Simulation summary

CuGeP2 (Ama2) by DFT-PBEsol -> unit cell volume (Z = 8) 592.5 Å³
iron(II) pyrophosphate (P2_1/c) by r²SCAN+U -> unit cell volume 244.0 Å³, number of formula units Z 2, volume per atom 11.09 Å³
GeSi15F64 (P-43m) by rev-vdW-DF2 -> unit cell volume 1289 Å³, number of formula units Z 1, volume per atom 16.11 Å³
Hf2S3Te (C2/m) by r²SCAN+D3(BJ) -> unit cell volume (24 atoms) 589.9 Å³
SrBiF5 (P6_3/mmc) by DFT-PBE -> unit cell volume 208.3 Å³, number of formula units Z 2
KFe2F7 (Immm) by DFT-PBE -> unit cell volume (Z = 4) 613.6 Å³
CoNi7Si2Ge2 (Pm) by PET-OMat-S (machine-learned potential) -> unit cell volume (Z = 1) 136.8 Å³, volume per atom 11.40 Å³
V2BC (Cmcm) by DFT-r2SCAN -> unit cell volume 145.6 Å³, number of formula units Z 4, volume per atom 9.100 Å³
RbKZnF4 (I4mm) by DFT-r2SCAN -> unit cell volume (Z = 2) 224.3 Å³, volume per atom 16.02 Å³
In2Al3AsBi4 (R3m) by vdW-DF2 -> unit cell volume (hexagonal axes) 1105 Å³, number of atoms in the cell 30
CaAs2O6 (P-31m) by DFT-r2SCAN -> unit cell volume 103.4 Å³, number of formula units Z 1, volume per atom 11.49 Å³
Cu2FeF6 (P-1) by r²SCAN+U -> unit cell volume 419.4 Å³, number of formula units Z 4
InLiSn (F-43m) by r²SCAN+rVV10 -> unit cell volume (Z = 4) 269.8 Å³
Fe2PtCo (Pmm2) by PET-OMat-S (machine-learned potential) -> unit cell volume 152.1 Å³, number of atoms in the cell 12
TiNbSb (I4mm) by DFT-PBEsol -> unit cell volume 108.2 Å³, number of atoms in the cell 6, volume per atom 18.04 Å³
Ta4AlGe (I422) by DFT-r2SCAN -> unit cell volume 202.1 Å³, number of formula units Z 2
V3WIr4 (Imm2) by DFT-HSE06 -> unit cell volume 221.2 Å³, number of formula units Z 2, volume per atom 13.82 Å³
TlMoBr6 (P-1) by r²SCAN+U+rVV10 -> unit cell volume (Z = 2) 468.0 Å³
YScIn2N4 (R-3m) by DFT-r2SCAN -> unit cell volume (hexagonal axes) 308.1 Å³, number of atoms in the cell 24
Ba2Sr2BiSbTe (P2_12_12_1) by r²SCAN+rVV10 -> unit cell volume (28 atoms) 1082 Å³
W2AgPt (Pmm2) by DFT-r2SCAN -> unit cell volume 62.63 Å³, number of atoms in the cell 4
BaBiO2I (Cmcm) by r²SCAN+D3(BJ) -> unit cell volume 499.5 Å³, number of atoms in the cell 20, volume per atom 24.97 Å³
KNi4O8 (R-3m) by r²SCAN+U -> unit cell volume (hexagonal axes) 529.2 Å³, number of formula units Z 3
orthorhombic calcium zirconium oxide (Pnma) by DFT-PBE -> unit cell volume (20 atoms) 262.9 Å³
Ag9Cu (C2/m) by PET-OMAD-S (machine-learned potential) -> unit cell volume (Z = 2) 322.5 Å³, volume per atom 16.13 Å³
Zr2TiO6 (I4/mmm) by DFT-PBEsol -> unit cell volume 185.0 Å³, number of formula units Z 2
L12 TiPt3 (Pm-3m) by EAM (force field) -> unit cell volume (Z = 1) 61.96 Å³
MgBe8P6 (R-3m) by DFT-r2SCAN -> unit cell volume (hexagonal axes) 613.8 Å³, number of atoms in the cell 45
Fe13Ge3 (Pm-3m) by DFT-r2SCAN -> unit cell volume 192.6 Å³, number of atoms in the cell 16
cubic trilithium bismuthide by r²SCAN+rVV10 -> unit cell volume (16 atoms) 297.9 Å³
Mg3MnTe4 (Pmn21) by r²SCAN+rVV10 -> unit cell volume 526.4 Å³, number of formula units Z 2
CsTlSe2 (I4/mcm) by PET-MAD-S 1.6 (machine-learned potential) -> unit cell volume (16 atoms) 557.2 Å³